First-principles data

Task: estimate the r2SCAN+U result for monoclinic wolframite-type CuWO$_4$ (P2/c).
Answer: density 7.90 g/cm³ and energy above competing phases 11 meV/atom
As measured, CuWO4 (P-1) has a density of 7.5 g/cm³ (298 K).

Q: What does DFT-r2SCAN give for Cd$_3$Zn$_7$Al$_4$Se$_{15}$ (Cm)?
A: The density is 4.94 g/cm³, the energy above competing phases is 38 meV/atom and the cohesive energy is 3.11 eV/atom.